Within HSE06, TiNiSb (space group F-43m) (on the r2SCAN structure) is found to have a computed band gap of 0.00 eV.
Within PBEsol+DMFT, SnNi2La2SiN2 (space group P21/m) (2/2 superlattice) is found to have a largest screened d-shell local moment in the paramagnetic phase of 0.063 Bohr magnetons, a maximum instantaneous local moment of a d shell of 0.985 Bohr magnetons and a quasiparticle mass enhancement of 1.157.
Within r²SCAN, Ga2Ru2SrC (space group P4/mmm) is found to have a volume-normalised absorption cross-section of a small spherical particle in water over 400–700 nm of 17 μm²/μm³ and a volume-normalised absorption cross-section of a small spherical particle in water over 700–1350 nm of 5.3 μm²/μm³.
Within r²SCAN, Co2SmGe2 (space group I4/mmm) is found to have a worst-axis ρ0λ of 19.4 ×10⁻¹⁶ Ω m².